Computed values

With HSE, we obtain for tetragonal Co4Ni2Al3In3 in I4/mmm (remark: doubtful) a unit cell volume of 337.1 Å³ and a number of formula units Z of 2.
Calculations on Ti4Be3Si3 in P21/m with r²SCAN yield a unit cell volume of 261.2 Å³ and a number of formula units Z of 2.
Calculations on orthorhombic Ti5CuZn4 in Pmma with r²SCAN yield a unit-cell volume (20 atoms) of 304.6 Å³.
Calculations on cubic Na4Br3Cl in Pm-3m with PET-OMAD-S+D3(BJ) (machine-learned potential) yield a cell volume V of 189.5 Å³ and a number of formula units Z of 1.